Formula & Symmetry & Method & DMFT mass enhancement & Electronic specific heat coefficient γ per formula unit from dynamical mean-field theory [mJ/(mol K²)] & Instantaneous on-site magnetic moment m$_{inst}$ (DMFT) [Bohr magnetons] & Long-lived local magnetic moment (DMFT) [Bohr magnetons] & gap in the paramagnetic DMFT spectral function [eV] \\
\hline
Ca$_2$IrN$_2$ & I4/mmm, no. 139 & r2SCAN+DMFT at 600 K, paramagnetic & 1.20 & 10.1 & 1.287 & 0.22 & 0.0 \\